Calculated properties

* AlB2-type TiB2 (space group P6/mmm): r2SCAN meta-GGA lowest principal value of ρ_e-ph at 300 K from the r2SCAN functional 6.21 μΩ cm, ratio of the largest to the smallest principal resistivity calculated with r2SCAN 1.28, phonon contribution to the resistivity at 77 K (Ziman formula, r2SCAN meta-GGA) 0.18 μΩ cm, r2SCAN phonon-limited TCR at 300 K 0.55 % per K, electron momentum relaxation time at 300 K (Drude model) 51.6 fs, unscreened plasma frequency ω_p from the r²SCAN functional 3.76 eV
* MgZn2Te3 (space group I-4m2, no. 119): DFT (PBEsol) Debye temperature Θ_D from the average sound velocity 206.4 K